Calculated properties

At the HSE level, CuPCl (R-3m) shows a theoretical electronic band gap of 0.78 eV.

At the r2SCAN+rVV10 level, BiAlSe3 (Ama2) shows an enthalpy of formation of -0.69 eV atom⁻¹.

At the r2SCAN+rVV10 with HSE06 band edges level, cubic Ca₃BiN(100) with an orthorhombic GeAsSe(001) overlayer shows a barrier height for holes going from GeAsSe to Ca₃BiN of -1.65 eV.

According to r²SCAN, Ca14Ac7P6NI28 (P3) (gap: HSE06, wavelength: 589, thickness: 500) has a theoretical Kane energy parameter of the lowest vertical band-to-band transition of 0.57 eV.

According to r²SCAN, monoclinic LaNiAu (No. 14) has an unscreened intraband plasma energy of 2.83 eV, a minimum unscreened ħω_p over polarizations of 2.53 eV, a lowest plasmon frequency of 11.47 eV, a plasmonic figure of merit −ε′/ε″ at 633 nm of 0.02, a solar absorptance of an opaque sample of 43 % and a visible light transmittance of a 10 nm film of 23 %.

According to r²SCAN, tetragonal La₂MnPt₄Ge₃ (No. 115) has an occupation n_5d per La atom of 2.1, a La 5d-band center vs. E_F (occupied states) of -2.75 eV, an occupation n_4f per La atom of 0.2, a La 4f-band center vs. E_F (occupied states) of -2.24 eV, an occupation n_3d per Mn atom of 5.5 and a Mn 3d-band center vs. E_F (occupied states) of -3.34 eV.

According to mBEEF, tetragonal Na₂BaSiTe₄ (No. 121) has an enthalpy of formation of -1.02 eV atom⁻¹.

According to r2SCAN+rVV10, trigonal LiYCdBr₆ (No. 163) has an energy above the hull (EAH) of 26 meV atom⁻¹, a cohesion energy of 3.45 eV atom⁻¹ and a theoretical density of 4.44 g/cm3.

According to GGA-PBEsol, monoclinic Na₂VS₂F (No. 12) (sheared by +1.12% between the [010] and [100] axes) has a net magnetization of 0.00 μ_B/atom.

At the r2SCAN+SOC level, a sheet of Zr6PS9Te2 (far pair) (remark: doubtful: it includes the strain energy of another functional's geometry) shows a pair interaction energy (negative = attractive) of -0.620 eV.

According to r²SCAN, tetragonal Cu₄ZrTe₄ (No. 121) (remark: signs depend on the cell's orientation) has a NLO coefficient d14 of -84.8 pm/V.

At the r²SCAN level, orthorhombic La₁₂Ga₅Al (No. 71) shows a T_Curie of 14 K, a mean-field transition temperature T_MF of 21 K and a Weiss constant θ of 16 K.

At the r²SCAN level, monoclinic Ni₃SnS₄ (No. 5) shows a ρλ figure of merit along the worst transport axis of 512 ×10⁻¹⁶ Ω m².

At the r²SCAN level, tetragonal Ag₂ZnBi (No. 123) shows a main component V_zz of the EFG tensor at Bi of 11.5 ×10²¹ V/m², an EFG asymmetry (Bi) of 0.00, a magnitude of e²qQ/h at the Bi site of 117 MHz and a highest Bi NQR frequency of 19.5 MHz.

At the GGA-PBEsol level, tetragonal IrRh₆Cd (No. 123) shows a minimum optical phonon frequency ω_min at the Γ point (imaginary modes negative) of 107.4 cm^-1.

According to r2SCAN+rVV10 shifted to the HSE06 gap, tetragonal BAsSe₄ (No. 82) has a theoretical onset energy in excess of the band gap E_g of 0.92 eV, a direct optical absorption onset E_onset at 10 μm⁻¹ of 2.33 eV, a direct absorption coefficient at 589 nm of 2.1 per μm and an ideal solar conversion efficiency of a 0.5 micron thick PV cell without phonon-assisted absorption of 11.3 %.

According to r2SCAN+rVV10, monoclinic BiAlTe₃ (No. 11) has a hole effective mass along b of 0.25 mₑ, a hole effective mass at 3° from the a axis of 3.2 mₑ and an effective hole mass along a direction tilted 3° from the normal to the a–b plane of 8.7 mₑ.

At the GGA-PBEsol level, La4NiGa3 (Pmm2) shows an electronic density of states near the Fermi level (within about 0.4 eV) of 1.019 states/eV per atom.

According to r2SCAN+rVV10, monoclinic C₁₄H₁₂BBrN₂O₂ (No. 12) has an occupation n_2p per C atom of 2.8, a mean energy of the filled carbon 2p states measured from the valence band edge of -4.52 eV, an occupation n_1s per H atom of 0.7, a mean energy of the filled hydrogen 1s states measured from the valence band edge of -5.69 eV, an occupation n_2p per B atom of 1.3 and a mean energy of the filled boron 2p states measured from the valence band edge of -4.09 eV.

At the GFN1-xTB (tight binding) level, InGaAl2P4 (P-42m) (+2.4% uniaxial strain along [001], other dimensions held) shows a minimum optical phonon frequency ω_min at the Γ point (imaginary modes negative) of 73.82 cm^-1.

According to derived from r2SCAN and from AFQMC on cohesion (with the RPA's size correction), chalcopyrite BeSiN₂ has a cohesive energy density from auxiliary-field quantum Monte Carlo of 0.709 eV/Å³.

According to r²SCAN, PuNi3-type ThFe3 (R-3m) has a compression modulus of 108 GPa.

According to r2SCAN+rVV10, monoclinic Cs₃Ac₂NpS₆ (No. 12) has a m_e* of 0.54 mₑ.

At the MS-PBEl level, Zr3V3SiAs2 (P-62m) (on the lattice of Zr3Ti3SiAs2) shows a net magnetization of 0.47 μ_B/atom.